According to r2SCAN+rVV10, MnCrSe4 (P2/m) has a cell volume of 123.1 Å³, a number of atoms in the cell of 6 and a volume per atom of 20.51 Å³.